Calculated properties

formula, space group, case, functional, remark, result
Cs2WBr4F2, "C2/m, No. 12", -, r2SCAN+U+rVV10, -, maximum spin moment within an atomic sphere 0.87 Bohr magnetons
YMg4Ag5, "P4/mmm, No. 123", -, r2SCAN, -, worst-axis ρ0λ 14.8 ×10⁻¹⁶ Ω m²
a-(SiO2)0.824(K2O)0.176, -, -, r2SCAN+rVV10, a learned potential made the glass; the cells have voids; this method failed its lab check; its conductivities tend to be low, κAF(300 K) 0.625 W/m-K; thermal diffusivity (300 K) 0.377 mm²/s
V2Mn3CoGa2, "R3m, No. 160", -, r2SCAN, -, Fermi-level density of states 0.45 per eV per atom
rutile GeO2, -, "point defect F_O, at the chemical potential limit most favorable to the defect", r2SCAN with HSE06 band edges, -, formation energy ΔEf with the Fermi level at the center of the bandgap -0.30 eV
ErCoGa5, "P4/mmm, No. 123", -, r2SCAN, -, ε2^inter(0.5 eV) 35; ε2^inter(0.75 eV) 33; ε2^inter(1 eV) 28; ε2^inter(1.25 eV) 25; ε2^inter(1.5 eV) 23; ε2^inter(2 eV) 23
SrCa4Al5Sn, "P-6m2, No. 187", -, r2SCAN, -, G 25.5 GPa; E 64.0 GPa; ν 0.25; density ρ 2.89 g cm⁻³; bulk modulus −V(∂P/∂V) 43.3 GPa; universal anisotropy index A^U 0.12
Bi2AsS2, "C2/m, No. 12", point defect v_As, r2SCAN+rVV10 with HSE06 band edges, -, number of unpaired electrons in the +1 charge state 0.00; number of unpaired electrons in the 0 charge state 1; number of unpaired electrons in the -1 charge state 0.00
Sc12Co6Pd, "Im-3, No. 204", -, r2SCAN, -, shortest Co–Co bond length 2.14 Å; nearest-neighbour bond length d(Sc–Co) 2.47 Å; nearest-neighbour bond length d(Sc–Pd) 3.14 Å
Sr2BiSbO6, "C2/m, No. 12", -, r2SCAN, -, volume per atom 15 A^3/atom
perovskite CdHfO3, -, -, DD-r2SCANH with spin-orbit coupling, -, "smallest vertical gap relative to the band gap Eg, both from DD-r2SCANH 0.00 eV"
C6N2Se2S2Cl2, P21/c, -, r2SCAN+rVV10, -, electron band mass 1.00 m_0
GdCoC2, Amm2, -, r2SCAN, -, λ_dip (reflectance) 610 nm; reflectivity at the dip wavelength 37 %
film of cubic BaZrO3(100) (distorted by relaxation) on fcc Pd(100), -, -, r2SCAN+rVV10, an idealized interface; this method failed its lab check, frozen-ion A/C of the interface -1.8 m²/F; ΔEOT in the optical (ion-clamped) limit -0.6 Å
Y3In2Al, "P4/mmm, No. 123", -, r2SCAN, -, bare intraband plasma frequency ħω_p 3.57 eV; lowest principal unscreened plasma frequency 3.00 eV; energy of the lowest plasmon mode 12.75 eV; negative of the ratio of the real to the imaginary part of the permittivity at 633 nm 0.17; αs (opaque sample) 40 %; luminous transmittance of a 10 nm thick film 18 %
melilite-type Ba2MgSi2O7, -, -, r2SCAN, -, "max. thickness-shear k² 0.1 %; maximum clamped-film piezoelectric constant e31,f 0.14 C m⁻²; maximum piezoelectric energy-harvesting figure of merit (FOM) 0.3 GPa"